Simulation summary

magnesium molybdenum tungsten nitride Mg<sub>2</sub>MoWN<sub>4</sub> (C2/m); PBEsol; cell volume: 307.3 Å³; number of formula units Z: 4
cadmium zinc sulfide CdZnS<sub>2</sub> (Pmn2<sub>1</sub>); vdW-DF3-opt1; volume of the unit cell (8 atoms): 175.8 Å³; volume per atom: 21.98 Å³
LaAu<sub>2</sub>GaAl<sub>4</sub> intermetallic (P4/nmm); r2SCAN; unit cell volume (16 atoms): 313.8 Å³; volume per atom: 19.61 Å³
copper indium oxide CuInO<sub>3</sub> (R3m); r2SCAN; volume of the unit cell (hexagonal axes): 168.9 Å³; number of atoms in the cell: 15; volume per atom: 11.26 Å³